| crystal | space group | functional | electronic heat capacity coefficient γ [mJ/(mol K²)] |
|---|---|---|---|
| Te$_8$Ti$_3$V | R-3m, No. 166 | PBEsol+DMFT | 40.00 |
| Cr2MoCo | Fm-3m | PBEsol+DMFT | 63.96 |